Computed values

According to r2SCAN shifted to the HSE06 gap, MnInCrS4 (space group Imma) has a static refractive index n(0) of 2.64, a high-frequency dielectric constant ε_∞ of 6.98, a real part of the complex refractive index at 589 nm of 2.91, a double refraction at long wavelengths of 0.027, a birefringence at 589 nm of 0.089 and a direct optical absorption onset E_onset at 1 μm⁻¹ of 2.39 eV.
At the r2SCAN shifted to the HSE06 gap level, PbB2S4 (space group Cccm) shows a static refractive index n(0) of 2.58, a high-frequency dielectric constant ε_∞ of 6.67, a real part of the complex refractive index at 589 nm of 2.76, a double refraction at long wavelengths of 0.065, a birefringence at 589 nm of 0.112 and an Abbe value of 12.
According to r2SCAN shifted to the HSE06 gap with spin–orbit coupling, Pb3SnBr8 (space group R-3m) has a static refractive index n(0) of 2.26, a high-frequency dielectric constant ε_∞ of 5.11, a real part of the complex refractive index at 589 nm of 2.41, a double refraction at long wavelengths of 0.100, a birefringence at 589 nm of 0.121 and a direct optical absorption onset E_onset at 1 μm⁻¹ of 2.92 eV.
According to r2SCAN+U+rVV10 shifted to the HSE06 gap, CrIrBr6 (space group C2) has a static refractive index n(0) of 2.28, a high-frequency dielectric constant ε_∞ of 5.20, a real part of the complex refractive index at 589 nm of 2.46, a double refraction at long wavelengths of 0.135, a birefringence at 589 nm of 0.188 and a direct optical absorption onset E_onset at 1 μm⁻¹ of 2.46 eV.
At the r2SCAN shifted to the HSE06 gap level, Dy2HgO4 (space group C2/m) shows a static refractive index n(0) of 2.06, a high-frequency dielectric constant ε_∞ of 4.26, a real part of the complex refractive index at 589 nm of 2.12, a double refraction at long wavelengths of 0.140, a birefringence at 589 nm of 0.155 and an Abbe value of 28.
According to r2SCAN shifted to the HSE06 gap, Tl2Ti(IO3)6 (space group R-3) has a static refractive index n(0) of 2.12, a high-frequency dielectric constant ε_∞ of 4.50, a real part of the complex refractive index at 589 nm of 2.20, a double refraction at long wavelengths of 0.057, a birefringence at 589 nm of 0.053 and an Abbe value of 19.
According to r2SCAN+rVV10 shifted to the HSE06 gap, C14H14N2O (space group P-1) has a static refractive index n(0) of 1.87, a high-frequency dielectric constant ε_∞ of 3.50, a real part of the complex refractive index at 589 nm of 1.99, a double refraction at long wavelengths of 0.534, a birefringence at 589 nm of 0.687 and an Abbe value of 7.5.
At the r2SCAN shifted to the HSE06 gap level, (H3O)2KAlF6 (space group Pa-3) shows a static refractive index n(0) of 1.37, a high-frequency dielectric constant ε_∞ of 1.88, a real part of the complex refractive index at 589 nm of 1.38, an Abbe value of 130, a direct optical absorption onset E_onset at 1 μm⁻¹ of 9.73 eV and a computed offset of the absorption onset above the band gap of 0.38 eV.
At the r2SCAN shifted to the HSE06 gap level, sodium orthotitanate (Na4TiO4) (space group P-1) shows a static refractive index n(0) of 1.67, a high-frequency dielectric constant ε_∞ of 2.80, a real part of the complex refractive index at 589 nm of 1.70, a double refraction at long wavelengths of 0.023, a birefringence at 589 nm of 0.025 and an Abbe value of 34.
According to r2SCAN+rVV10 shifted to the HSE06 gap, Rb2CuAlP2 (space group Ibam) has a static refractive index n(0) of 2.69, a high-frequency dielectric constant ε_∞ of 7.25, a real part of the complex refractive index at 589 nm of 3.09, a double refraction at long wavelengths of 0.181, a birefringence at 589 nm of 0.332 and a direct optical absorption onset E_onset at 1 μm⁻¹ of 2.17 eV.
At the r2SCAN+rVV10 shifted to the HSE06 gap level, C20H13Br2P (space group P-1) shows a static refractive index n(0) of 1.90, a high-frequency dielectric constant ε_∞ of 3.60, a real part of the complex refractive index at 589 nm of 1.97, a double refraction at long wavelengths of 0.229, a birefringence at 589 nm of 0.280 and an Abbe value of 16.
According to r2SCAN+rVV10 shifted to the HSE06 gap, KBeGaBr4 (space group P2_1/m) has a static refractive index n(0) of 1.91, a high-frequency dielectric constant ε_∞ of 3.64, a real part of the complex refractive index at 589 nm of 1.96, a double refraction at long wavelengths of 0.035, a birefringence at 589 nm of 0.041 and an Abbe value of 23.